r2SCAN+rVV10 predicts that monoclinic Np₂AcK₃Se₆ [C2/m, monoclinic] has a convex hull distance ΔE_hull of 7 meV/atom, a cohesive energy of 4.62 eV atom⁻¹, a ρ of 5.67 g/cm³ and a formation enthalpy with spin-orbit coupling of -1.861 eV atom⁻¹.